Calculated properties

BaPb2N2 (P-3m1, #164) | LDA | volume of the unit cell (Z = 1): 104.1 Å³ | volume per atom: 20.83 Å³
ZrTaN (P4/nmm, #129) | HSE06 | volume of the unit cell: 86.17 Å³ | number of atoms in the cell: 6 | volume per atom: 14.36 Å³
CdSiP2 (I-42d) | PBEsol | volume of the unit cell: 334.8 Å³ | number of formula units Z: 4
Rb2In2As2O (C2/m, #12) | SevenNet-l3i5+D3(BJ) (machine-learned potential) | volume of the unit cell: 380.8 Å³ | number of atoms in the cell: 14